DFT results

- B<sub>2</sub>SO<sub>6</sub> [I-42d]: r2SCAN unit-cell volume (Z = 4) 353.9 Å³, volume per atom 9.830 Å³
- Al<sub>2</sub>CS [R3m]: MACE-MPA-0+D3(BJ) (machine-learned potential) unit-cell volume (hexagonal axes, Z = 3) 181.9 Å³
- zinc-blende Si<sub>0.5</sub>Ge<sub>0.5</sub> [F-43m]: GFN1-xTB (tight binding) unit-cell volume 185.1 Å³, number of atoms in the cell 8
- ZrRu3N4 [Cmmm]: MACE-MPA-0 (machine-learned potential) unit-cell volume (Z = 2) 167.9 Å³, volume per atom 10.49 Å³
- Sc2AsTe [P63/mmc]: PBEsol unit-cell volume (Z = 2) 175.9 Å³
- TiCuAuIn [F-43m]: r2SCAN unit-cell volume (Z = 4) 266.2 Å³
- tungsten diboride (WB<sub>2</sub>) [R-3m]: PBEsol unit-cell volume (hexagonal axes) 163.3 Å³, number of atoms in the cell 18
- MoMnFeGa [F-43m]: WC unit-cell volume (16 atoms) 195.1 Å³, volume per atom 12.19 Å³